Ni8AuInSn2 (space group P3m1) by SevenNet-l3i5 (machine-learned potential) → unit cell volume (12 atoms) 166.5 Å³
PbFeO(BO3) (space group Pnma) by revPBE+D3 (remark: D3 may have made this false) → unit cell volume (Z = 4) 347.5 Å³
defect chalcopyrite cadmium thiogallate by r2SCAN+rVV10 → unit cell volume 313.2 Å³, number of atoms in the cell 14
Ba3PtAu2P3 (space group R32) by PBEsol → unit cell volume (hexagonal axes, 27 atoms) 658.6 Å³